With r²SCAN+rVV10, we obtain for K3NpCl6 in P21/c a shortest Np–Cl bond length of 2.74 angstrom and a shortest K–Cl bond length of 3.03 angstrom.

Calculations on cubic GaAu2Mn in No. 225 (-1.2% strain applied along the [110] axis) with r2SCAN yield a min. optical phonon freq. at Γ (imag. as negative) of 71.86 1/cm.

With PBEsol+D3, we obtain for monoclinic AlAuS2 in No. 15 a mean atomic volume of 18.2 Å^3/atom.

Calculations on rhombohedral AlSc2Y2N5 in No. 160 (-2% strain applied along the [1-100] axis) with evGW0@r²SCAN yield a calculated minimum direct band gap of 1.694 eV.

With r2SCAN, we obtain for monoclinic Ba2SiS4 (010) in No. 11 a surface energy γ of 0.39 J m⁻².

With r²SCAN+rVV10, we obtain for a Cu(111)/β-YF3-structured YF3(111) stack an interfacial distance of 1.99 angstrom.

With r2SCAN, we obtain for orthorhombic Nb2TiGe6 in No. 21 a plasma frequency ωp of 3.62 eV, an rms band velocity at the Fermi level of 5.98 ×10⁵ m/s, a product of resistivity and mean free path of 24.0 ×10⁻¹⁶ Ω m², a ħω_p,min of 3.41 eV, a maximum plasma energy ħω_p of 3.97 eV and a ρ × λ (best axis) of 22.4 ×10⁻¹⁶ Ω m².

With HSE06 with spin–orbit coupling, we obtain for hole carriers in tetragonal BeMgS2 in No. 122 a thermoelectric power (TEP) at 600 K with doping of 1e+18 per cubic centimetre of 715 μV K⁻¹, a thermoelectric power (TEP) at 600 K with doping of 1e+19 per cubic centimetre of 517 μV K⁻¹, a thermoelectric power (TEP) at 600 K with doping of 1e+20 per cubic centimetre of 324 μV K⁻¹ and a thermoelectric power (TEP) at 600 K with doping of 1e+21 per cubic centimetre of 153 μV K⁻¹.

Calculations on Nb3S4 in P63/m with r2SCAN yield an absorptive part of the interband relative permittivity at 0.5 eV of 20, an absorptive part of the interband relative permittivity at 0.75 eV of 6.6, an absorptive part of the interband relative permittivity at 1 eV of 4.4, an absorptive part of the interband relative permittivity at 1.25 eV of 16, an absorptive part of the interband relative permittivity at 1.5 eV of 18 and an absorptive part of the interband relative permittivity at 2 eV of 11.

Calculations on rhombohedral Zr6AlCaN8 in No. 160 with r2SCAN yield a minimum plasma frequency over polarization directions of 0.10 eV, a ratio of the second-largest to the largest principal plasma energy of 1, a solar absorptance of a flat surface of 23 %, a T_vis (daylight, 10 nm thick film) of 86 %, a −ε′/ε″ (800 nm) of 9.22 and a reflectance at 800 nm of 95 %.

With HISS, we obtain for monoclinic Sn2CdPbTe4 in No. 12 a conduction-band effective mass of 0.15 m₀.

Calculations on tetragonal Ga3Nb5 in No. 140 with r2SCAN yield a 1D u_rms(Nb) at 0 K of 0.035 angstrom and a 1D u_rms(Ga) at 0 K of 0.038 angstrom.

Calculations on holes in InGaO2 in R-3m with HSE06 with spin–orbit coupling yield a thermoelectric power (TEP) at 600 K with doping of 1e+18 per cubic centimetre of 97 μV K⁻¹, a thermoelectric power (TEP) at 600 K with doping of 1e+19 per cubic centimetre of 108 μV K⁻¹ and a thermoelectric power (TEP) at 600 K with doping of 1e+20 per cubic centimetre of 61 μV K⁻¹.

Calculations on paracelsian (Al2BaSi2O8) with r2SCAN yield a conduction-band effective mass of 0.48 m₀.

Calculations on C7H8O3S in P212121 with r²SCAN+rVV10 yield a me*[100] of 3.1 m₀, a me* along b of 7.0 m₀ and an electron effective mass along c of 39 m₀.

With PET-OMat (a learned potential that was trained on PBE), at its own relaxed structure and not DFT's, we obtain for LaAu in Pnma an E_form of -0.85 eV per atom.